Calculated properties

Ba2RuO3 (Immm) was studied in r²SCAN shifted to the HSE06 gap, where its long-wavelength limit of the optical refractive index n_∞ equals 2.77, its electronic part of the relative permittivity (ε_el) equals 7.68, its index of refraction at 589 nm equals 2.69, its birefringence Δn at long wavelengths equals 0.757, its birefringence Δn at 589 nm equals 0.383 and its direct absorption onset at α = 1 μm⁻¹ equals 1.28 eV.

CaPbI4 (C2/m) was studied in r²SCAN shifted to the HSE06 gap with spin–orbit coupling, where its long-wavelength limit of the optical refractive index n_∞ equals 2.26, its electronic part of the relative permittivity (ε_el) equals 5.12, its index of refraction at 589 nm equals 2.45, its birefringence Δn at long wavelengths equals 0.068, its birefringence Δn at 589 nm equals 0.117 and its Abbe no. equals 7.2.

Within r²SCAN+rVV10 shifted to the HSE06 gap, AgUBr5 (C2/c) is found to have a long-wavelength limit of the optical refractive index n_∞ of 1.95, an electronic part of the relative permittivity (ε_el) of 3.79, an index of refraction at 589 nm of 2.00, a birefringence Δn at long wavelengths of 0.114, a birefringence Δn at 589 nm of 0.123 and an Abbe no. of 22.

Experiment gives V2O5 (Pmmn) a refractive index of 2.42 and an electronic permittivity of 4. Within r²SCAN shifted to the HSE06 gap, B-vanadia (C2/c) is found to have a long-wavelength limit of the optical refractive index n_∞ of 2.72, an electronic part of the relative permittivity (ε_el) of 7.41, an index of refraction at 589 nm of 2.97, a birefringence Δn at long wavelengths of 0.458, a birefringence Δn at 589 nm of 0.671 and an Abbe no. of 7.9.